First-principles data

[r²SCAN] La4Zn3In (R-3m): mean Bader atomic volume of lanthanum = 26.0 Å^3, mean Bader atomic volume of zinc = 27.4 Å^3, mean Bader atomic volume of indium = 35.0 Å^3
[r²SCAN] SrYPt2P2 (P-3m1): shear modulus μ = 48.7 GPa, E = 127 GPa, Poisson ratio (ν) = 0.31, mass density = 8.50 g/cm³, modulus of hydrostatic compression = 105 GPa, universal anisotropy factor AU = 0.41
[r²SCAN with spin–orbit coupling] monoclinic Hf3O3N2 (Cm), conduction electrons: thermopower S with 1e+18 carriers/cm³ at 300 K = -589 μV/K, thermopower S with 1e+19 carriers/cm³ at 300 K = -391 μV/K, thermopower S with 1e+20 carriers/cm³ at 300 K = -199 μV/K, thermopower S with 1e+21 carriers/cm³ at 300 K = -42 μV/K
[vdW-DF3-opt1] orthorhombic Ti6Ir5 (Cmmm): calculated band gap = 0.00 eV
[r²SCAN] tetragonal Sc2Pd9Bi (P4/mmm): free-carrier plasma energy without interband screening = 2.81 eV, minimum Drude plasma frequency over polarization directions = 2.19 eV, solar absorptance αs (opaque) = 42 %, fraction of daylight transmitted by a 10-nm-thick film = 14 %, spectral width of the hyperbolic regime = 0.00 eV, average interband contribution to Im(ε) in the 800–2500 nm range = 37
[r²SCAN] tetragonal LaNi2 (I4_1/amd): partial DOS of La 5d states at EF per eV and La atom = 0.54, partial DOS of La 4f states at EF per eV and La atom = 0.044, partial DOS of Ni 3d states at EF per eV and Ni atom = 0.76
[r²SCAN] orthorhombic Fe7Ni5 (Cmmm), (201) face: specific surface energy = 2.21 J/m2
[AM05] CaZnPH (R-3m): hole effective mass (harmonic mean over directions) = 0.254 m_0
[AM05] cubic Ta3Mn (Pm-3n): near-Fermi-level density of states (DOS, window half-width ≈ 0.4 eV) = 1.081 states/eV per atom
[r²SCAN with spin–orbit coupling] trigonal La3Co2ScO9 (P-3m1): r²SCAN energy gap with spin-orbit interaction = 1.54 eV
[DD-RSH-CAM] Hg3HfS2Cl6 (P21/c), I substituting for Cl (site 2 of 3), 1 in 24: calculated largest gap near EF = 4.473 eV, calculated energy of the lowest unoccupied state relative to the highest occupied state = 4.473 eV
[r²SCAN] tetragonal ScZr2Ti2 (P4/mbm): V/N = 21.3 Å3/atom
[r²SCAN+U] triclinic MgMnF5 (P-1): avg. on-site spring constant k of Mg = 172 N/m, avg. on-site spring constant k of Mn = 426 N/m, avg. on-site spring constant k of F = 132 N/m
[LDA] rhombohedral cobalt(IV) oxide (CoO2) (R-3m): magnetic moment = 0.25 μB/atom
[r²SCAN+U] monoclinic CuMgMn3O8 (Cm): conduction-band effective mass at 2° from the a axis = 3.4 m_0, effective mass of electrons along the crystallographic b axis = 6.1 m_0, electron mass 2° off the ab-plane normal = 19 m_0
[r²SCAN] monoclinic Ca3Ni4Sn2 (C2/m), Sn-119 Moessbauer spectrometry: Sn Mössbauer isomer shift with respect to CaSnO3 or SnO2 = 1.63 mm/s, Sn Mössbauer ΔEQ = -1.43 mm/s, Vzz at the Sn nucleus = 17.0 ×10²¹ V/m², electric field gradient asymmetry η at the tin nucleus = 0.24